DFT results

1. Ba₄LiZn (space group P4/mmm): optPBE-vdW cell volume 272.3 Å³, number of formula units Z 1, volume per atom 45.38 Å³
2. In₃Se₂ (space group R3̄m): r2SCAN unit cell volume (hexagonal axes, Z = 3) 426.9 Å³, volume per atom 28.46 Å³
3. CuRuO₄ (space group Cmmm): HSE06 cell volume V 123.8 Å³, number of formula units Z 2
4. Ba₃Ti₂O₆ (space group I4/mmm): MACE-MPA-0 (machine-learned potential) unit-cell volume (Z = 2) 364.9 Å³
5. GaAl₄As₅ (space group I4̄): HSE06 unit cell volume 458.8 Å³, number of formula units Z 2
6. NaYAu₂As₂ (space group Pnnm): r2SCAN+rVV10 unit cell volume (12 atoms) 253.6 Å³, volume per atom 21.13 Å³
7. Ti₂CuAl₂ (space group I4mm): r2SCAN volume of the conventional unit cell 149.8 Å³, number of atoms in the cell 10
8. InGaAl₂Sb₄ (space group P4̄m2): PBE unit cell volume 252.6 Å³, number of atoms in the cell 8